Computed values

crystal  space group  method  remark  result
orthorhombic SnGaIn2Ca  Cmcm, orthorhombic  DFT-r2SCAN  -  cell volume 495.4 Å³; number of formula units Z 4
tetragonal Zn2Pt2Ba  I4/mmm, tetragonal  DFT-r2SCAN  -  volume of the unit cell (Z = 2) 209.0 Å³; volume per atom 20.90 Å³
CaAlSnH  P3m1  DFT-HSE06  -  cell volume 82.56 Å³; number of formula units Z 1
LiMg15Al2Te18  P-1  DFT-r2SCAN  -  unit-cell volume (Z = 2) 2431 Å³
ZrIn2Al  I4/mmm  DFT-HSE06  -  unit-cell volume (Z = 2) 164.8 Å³; volume per atom 20.60 Å³
tetragonal InSc2MgN  P4/mmm, tetragonal  DFT-HSE06  -  cell volume 85.97 Å³; number of formula units Z 1; volume per atom 17.19 Å³
In2GaSb3  P3m1  PBE+D3(BJ)  -  cell volume V 200.3 Å³; number of atoms in the cell 6
rhombohedral ZrNiO3  R3c, rhombohedral  DFT-PBEsol  -  unit-cell volume (hexagonal axes, 30 atoms) 330.7 Å³; volume per atom 11.02 Å³
trigonal SiGe  P-3m1, trigonal  DFT-HSE06  -  unit cell volume (8 atoms) 170.5 Å³
tetragonal GaZr5  P4/mmm, tetragonal  DFT-HSE06  -  cell volume V (6 atoms) 131.9 Å³; volume per atom 21.99 Å³
orthorhombic NiHoGe  Pnma, orthorhombic  DFT-r2SCAN  -  unit cell volume (Z = 4) 207.2 Å³
orthorhombic HgCd2Te3  Cmc21, orthorhombic  PET-OMAD-S (machine-learned potential)  -  unit cell volume 824.9 Å³; number of formula units Z 4
monoclinic Ba3Si2As4  C2/c, monoclinic  DFT-r2SCAN  -  volume of the conventional unit cell 1106 Å³; number of formula units Z 4
Th2Se3  P-4m2  DFT-r2SCAN  -  volume of the unit cell 137.2 Å³; number of formula units Z 1
orthorhombic MoTaO4  Cmmm, orthorhombic  MACE-MPA-0 (machine-learned potential)  -  conventional cell volume 149.5 Å³; number of atoms in the cell 12
CuPt-ordered InGaP2  R3m  PW91  -  unit cell volume (hexagonal axes) 284.7 Å³; number of formula units Z 3
monoclinic Bi4NO4I  C2/m, monoclinic  DFT (LDA)  -  unit cell volume (20 atoms) 366.0 Å³
AuCuZn4  C2/m  DFT-HSE06  -  unit cell volume (Z = 2) 174.7 Å³
fluorite-type LuH2  -  RPBE  -  unit-cell volume (Z = 4) 130.0 Å³
monoclinic TaFeO4  P21/c, monoclinic  DFT-PBEsol  not the ground state  volume of the conventional unit cell 133.5 Å³; number of formula units Z 2
MnP-type PdGe  Pnma  DFT-PBE  -  conventional cell volume 132.9 Å³; number of formula units Z 4
Ti2GaSn3  Pm  DFT-PBEsol  -  unit-cell volume (6 atoms) 115.3 Å³
monoclinic Cd3SbBr2Cl  Pm, monoclinic  DFT-PBEsol  -  volume of the unit cell 259.4 Å³; number of atoms in the cell 7; volume per atom 37.06 Å³
GaMoSbSe5  R3m  r2SCAN+rVV10  -  volume of the unit cell (hexagonal axes, 24 atoms) 538.1 Å³
triclinic Hf3STe3Se2  P1, triclinic  DFT (LDA)  -  unit-cell volume (Z = 1) 232.3 Å³; volume per atom 25.81 Å³
Sn3Zr2SSe9  P3m1  r2SCAN+rVV10  -  conventional cell volume 386.2 Å³; number of formula units Z 1
tetragonal CsAuCl3 perovskite  I4/mmm  DFT-PBEsol  -  unit cell volume (20 atoms) 580.5 Å³
hexagonal InPd  P63/mmc, hexagonal  r2SCAN+rVV10  -  unit cell volume (Z = 2) 79.68 Å³
tetragonal YKCs2Br6  I4/mmm, tetragonal  DFT-PBEsol  -  volume of the conventional unit cell (Z = 2) 787.8 Å³
orthorhombic In4As3Sb  Amm2, orthorhombic  DFT-PBEsol  -  unit cell volume 477.1 Å³; number of formula units Z 2
orthorhombic Sn5Ir3Ba2  Ibam, orthorhombic  DFT-r2SCAN  -  conventional cell volume 974.8 Å³; number of atoms in the cell 40; volume per atom 24.37 Å³
monoclinic Bi4In4Ba3  C2/m, monoclinic  r2SCAN+rVV10  -  cell volume (22 atoms) 843.3 Å³